DFT results

orthorhombic TaCuTe₂Se in Pnma by r2SCAN+D4 => total magnetic moment 0.00 μB per formula unit
Fe$_{2}$MgO$_{3}$ in Immm, No. 71 by N12 (remark: another spin order may be lower) => total magnetic moment 8.00 μB per formula unit
ReMoTa$_{2}$Se$_{2}$ in P4mm, No. 99 by DFT-PBE => total magnetic moment 0.00 μB per formula unit
BiK$_{2}$Rb in P6$_{3}$/mmc, No. 194 by r2SCAN+rVV10 => total magnetic moment 0.00 μB per formula unit
Mn$_{2}$Se$_{3}$ in R-3, No. 148 by DFT-HSE06 => total magnetic moment 0.00 μB per formula unit
GaCu$_{2}$BS$_{4}$ in I-4, No. 82 by r2SCANh => total magnetic moment 0.00 μB per formula unit
Sn$_{4}$TeS$_{3}$ in Pm, No. 6 by r2SCAN+rVV10 => total magnetic moment 0.00 μB per formula unit
Al$_{2}$Mg$_{2}$O$_{5}$ in Ima2, No. 46 by r2SCAN+rVV10 => total magnetic moment 0.00 μB per formula unit
NiPt$_{2}$Co in P2/m, No. 10 by LAK (remark: another spin order may be lower) => total magnetic moment 3.49 μB per formula unit
gupeiite (Fe$_{3}$Si) by LDA (VWN) => total magnetic moment 4.74 μB per formula unit
PtGe$_{2}$Te$_{2}$I$_{2}$Cl$_{2}$ in P-3m1, No. 164 by r2SCAN+D4 => total magnetic moment 0.00 μB per formula unit
ThLa$_{2}$O$_{3}$Te$_{2}$ in P4/nmm, No. 129 by DFT-r2SCAN => total magnetic moment 0.00 μB per formula unit